Within DFT-r2SCAN, La2PdAg3Sn4 (P-4m2, No. 115) is found to have a unit cell volume (10 atoms) of 242.2 Å³. CrGa2 (P6/mmm, No. 191) was studied in DFT (LDA) (remark: doubtful: it relaxed to a cell whose proportions differ from the given one's by over 8%), where its unit cell volume (3 atoms) equals 39.54 Å³.